Computed values

| crystal | space group | system | method | result |
|---|---|---|---|---|
| MgZn$_8$ | I4/mmm | - | r2SCAN | lowest optical phonon frequency at Γ (imaginary shown as negative) 65.13 cm-1 |
| Sc$_2$Si$_2$O$_7$ | P2$_1$/c | - | HSE06 | calculated E$_g$^dir 6.910 eV |
| MgSn2VO6 | P-1 | - | r2SCAN+U | largest site-resolved magnetic moment 1.54 Bohr magnetons; volume magnetization μ$_{0M}$ 0.00 T; energy by which FM order is favored over the best competing order -9 meV per magnetic atom |
| ZnNi$_2$AsO$_6$ | P1 | - | HSE06 | size of the largest magnetic moment inside any nickel atomic sphere 1.68 Bohr magnetons |
| BaMg$_5$Au$_2$ | Immm | (100) face | r2SCAN | surface energy σ 0.76 J/m² |
| HfZr$_2$Zn$_2$ | P4/mbm | - | r2SCAN | cell volume per atom 19.5 Å³/atom |
| MgMn$_3$TiO$_8$ | Cm | - | r2SCAN+U | maximum spin moment within an atomic sphere 3.31 Bohr magnetons |
| β-Ga2O3 | C2/m | Fe on Ga's site next to Ge on Ga's site | HSE06 | association energy (isolated defects minus complex) for Fermi level at the host's own trapped hole's level -0.26 eV; association energy (isolated defects minus complex) for E$_F$ at midgap 0.02 eV; association energy (isolated defects minus complex) for E$_F$ at the CBM 0.49 eV; association energy (isolated defects minus complex) for neutral pair from neutral constituents 0.87 eV |
| Zr$_4$Ti$_2$Zn$_3$C$_3$ | C2/c | - | r2SCAN | DOS(E$_F$) 0.54 per eV per atom |
| VNi6Pt | P-6m2 | - | r2SCAN | Curie temperature T$_C$ 232 K; mean-field critical temperature 297 K; Θ$_{CW}$ 297 K |
| La$_2$NiSiN | P2$_1$/m | - | r2SCAN | mean Bader basin volume V$_{Bader}$ of La 22.1 Å^3; mean Bader basin volume V$_{Bader}$ of Ni 16.4 Å^3; mean Bader basin volume V$_{Bader}$ of Si 27.5 Å^3; mean Bader basin volume V$_{Bader}$ of N 14.9 Å^3 |
| Cd$_3$NbAu$_4$ | P4/mmm | at the lattice parameters of Mg$_3$NbAu$_4$ | PET-MAD-S 1.6 (machine-learned potential) | compression modulus 150 GPa |
| TaNb3Mo4 | Pmmm | -0.8% uniaxial strain along [010] | r2SCAN | longest Mo bond length in the first coordination shell 2.803 Å; mean lateral strain ε$_{lat}$ 0.287 % |
| Ag2CuPS4 | I-4 | Ag vacancy, site 2c at 0 0.5 0.25 | r2SCAN with HSE06 band edges | acceptor ionization energy (0/-) 0.13 eV; acceptor level (0/-) below E$_c$ 2.21 eV |
| SrMgB$_2$O$_5$ | P2$_1$/c | aluminum atom occupying a magnesium lattice site (AlMg) | r2SCAN with HSE06 band edges | transition level (+/-) above E$_v$ 5.39 eV; transition level (+/-) below E$_c$ 1.23 eV |
| AuPS$_4$ | P-1 | bromine atom occupying a sulfur lattice site (BrS), on the 2i (0.33, 0.97, 0.83) site | r2SCAN+rVV10 with HSE06 band edges | FWHM at 300 K of the luminescence from electron capture by a centre of charge +1 0.37 eV |